Simulation summary

| formula | symmetry | case | method | total magnetic moment per cell [μ_B] | largest on-site spin moment [μ_B] |
|---|---|---|---|---|---|
| α-WO3 | #130 | Pt dopant on a W site (PtW), substituted fraction x = 1/8 | AM05 | 2 | 0.631 |
| orthorhombic ordered In0.6Ga0.4N | #44 | neutral vacancy on the In sublattice (VIn) (site 2 of 2), supercell size: 30 atoms | TASK | 3 | 0.673 |